Calculations on HfSiC<sub>2</sub> (space group P-4m2) with PET-MAD-S 1.6 (machine-learned potential) yield a unit cell volume of 51.40 Å³ and a number of formula units Z of 1.
Calculations on ordered InTe<sub>0.5</sub>S<sub>2.5</sub> (space group I-4) with r2SCAN+rVV10 yield a volume of the unit cell of 3142 Å³ and a number of atoms in the cell of 128.